Crystal; Space group; Functional; Result
Mg2La2Pt3; R-3m; r²SCAN; "unit cell volume (hexagonal axes) 479.4 Å³; number of atoms in the cell 21"
thorium digermanide (ThGe2); Cmcm; r²SCAN; "unit cell volume 283.0 Å³; number of formula units Z 4"
Cd2Hg3Te5; I-4m2; GGA-PBEsol; "unit cell volume 687.4 Å³; number of formula units Z 2"
Ta5Nb3Pt2; Amm2; BEEF-vdW; unit cell volume (20 atoms) 354.6 Å³
LiMg2Hf3Ir6; Immm; r²SCAN+rVV10; "unit cell volume 372.9 Å³; number of atoms in the cell 24"
NiCo4; I4/mmm; PET-OMat-S (machine-learned potential); "unit cell volume 108.3 Å³; number of formula units Z 2"
AuMnS2; R-3m; GGA-PBEsol; unit cell volume (hexagonal axes, Z = 3) 197.6 Å³
Mg8Pt2Cu; C2/m; r²SCAN; "unit cell volume 407.0 Å³; number of formula units Z 2"
Zr2PtNiSi2; P2_1/m; MACE-MPA-0 (machine-learned potential); "unit cell volume 190.6 Å³; number of formula units Z 2"
Pt2Mo-type VNi2; -; GGA-PBE; "unit cell volume 68.84 Å³; number of formula units Z 2"
Ca3PdCu8; R3m; r²SCAN; "unit cell volume (hexagonal axes) 564.8 Å³; number of formula units Z 3"
calcium difluoride (CaF2); Pmc2_1; PET-MAD-S 1.6 (machine-learned potential); "unit cell volume 84.48 Å³; number of atoms in the cell 6"
PdClF; P21/c; r²SCAN; "unit cell volume 227.5 Å³; number of atoms in the cell 12"
Ba3HfTi2O9; Pmm2; SevenNet-0 (machine-learned potential); "unit cell volume 209.8 Å³; number of formula units Z 1"
zinc antimonite (ZnSb2O4); C2/m; r²SCAN+rVV10; unit cell volume (14 atoms) 222.0 Å³
SrCuGaN; P4/nmm; PET-MAD-S 1.6 (machine-learned potential); unit cell volume (Z = 2) 137.4 Å³